{"compound": "AuIn3La3Pt2", "space_group": "P-62m, #189", "method": "DFT (r2SCAN)", "number of electrons in occupied 5d states per La atom": 2.1, "centroid of the occupied La 5d PDOS (EF = 0) [eV]": -2.47, "number of electrons in occupied 4f states per La atom": 0.2, "centroid of the occupied La 4f PDOS (EF = 0) [eV]": -1.81, "number of electrons in occupied 5d states per Pt atom": 8.9, "centroid of the occupied Pt 5d PDOS (EF = 0) [eV]": -3.21}